First-principles data

r²SCAN run on NiCu2Au8 in C2/m finished: worst-axis resistivity scaling figure of merit ρ0 × λ = 12.8 ×10⁻¹⁶ Ω m²
r²SCAN run on Y3Mg3Ag2Au in P-62m finished: worst-axis resistivity scaling figure of merit ρ0 × λ = 24.6 ×10⁻¹⁶ Ω m²
r²SCAN run on V4W5Mo2 in C2/m finished: worst-axis resistivity scaling figure of merit ρ0 × λ = 13.2 ×10⁻¹⁶ Ω m²
r²SCAN run on Zr8Ni3Au in C222 finished: worst-axis resistivity scaling figure of merit ρ0 × λ = 23.8 ×10⁻¹⁶ Ω m²
r²SCAN run on ScHf7 in Immm finished: worst-axis resistivity scaling figure of merit ρ0 × λ = 34.4 ×10⁻¹⁶ Ω m²
r²SCAN run on Sc4AuIn3 in P4/mmm finished: worst-axis resistivity scaling figure of merit ρ0 × λ = 19.2 ×10⁻¹⁶ Ω m²
r²SCAN run on SrGa2Si2 in I4/mmm finished: worst-axis resistivity scaling figure of merit ρ0 × λ = 64.8 ×10⁻¹⁶ Ω m²
r²SCAN run on SrNiSn3 in Pmn2_1 finished: worst-axis resistivity scaling figure of merit ρ0 × λ = 38.3 ×10⁻¹⁶ Ω m²
r²SCAN run on Hf2S3 in R-3 finished: worst-axis resistivity scaling figure of merit ρ0 × λ = 88.4 ×10⁻¹⁶ Ω m²
r²SCAN run on V3Sb2 in C2/m finished: worst-axis resistivity scaling figure of merit ρ0 × λ = 38.6 ×10⁻¹⁶ Ω m², charge-current spin polarization Pj = -32 %
r²SCAN run on TiMoIr6 in P-6m2 finished: worst-axis resistivity scaling figure of merit ρ0 × λ = 14.1 ×10⁻¹⁶ Ω m²
r²SCAN run on NiRuSi2 in P21 finished: worst-axis resistivity scaling figure of merit ρ0 × λ = 223 ×10⁻¹⁶ Ω m²
r²SCAN run on Ag5As in Cm finished: worst-axis resistivity scaling figure of merit ρ0 × λ = 21.7 ×10⁻¹⁶ Ω m²
r²SCAN run on YSc2Cu2Ga2 in R-3m finished: worst-axis resistivity scaling figure of merit ρ0 × λ = 52.6 ×10⁻¹⁶ Ω m²
r²SCAN run on BaGa2 in Imma finished: worst-axis resistivity scaling figure of merit ρ0 × λ = 77.9 ×10⁻¹⁶ Ω m²
r²SCAN run on Ba2Co2P2N in C2/m finished: worst-axis resistivity scaling figure of merit ρ0 × λ = 276 ×10⁻¹⁶ Ω m²
r²SCAN run on Ag2CuTe2S6 in C2/m finished: worst-axis resistivity scaling figure of merit ρ0 × λ = 91.1 ×10⁻¹⁶ Ω m²
r²SCAN+rVV10 run on Ga2GeSb in I-42d finished: worst-axis resistivity scaling figure of merit ρ0 × λ = 16.1 ×10⁻¹⁶ Ω m²
r²SCAN run on CaPd2Zn in R-3m finished: worst-axis resistivity scaling figure of merit ρ0 × λ = 22.4 ×10⁻¹⁶ Ω m²
r²SCAN run on La2ScZrO in P4/mmm finished: worst-axis resistivity scaling figure of merit ρ0 × λ = 28.3 ×10⁻¹⁶ Ω m²
r²SCAN run on ScPt2Al2 in P21/m finished: worst-axis resistivity scaling figure of merit ρ0 × λ = 55.3 ×10⁻¹⁶ Ω m²
r²SCAN run on Mg4In5Bi in Pmmm finished: worst-axis resistivity scaling figure of merit ρ0 × λ = 12.2 ×10⁻¹⁶ Ω m²
r²SCAN run on Sc2MnFeSi2C in Cm finished: worst-axis resistivity scaling figure of merit ρ0 × λ = 66.0 ×10⁻¹⁶ Ω m²
r²SCAN run on Y6SnGe2S3 in C2/m finished: worst-axis resistivity scaling figure of merit ρ0 × λ = 62.9 ×10⁻¹⁶ Ω m²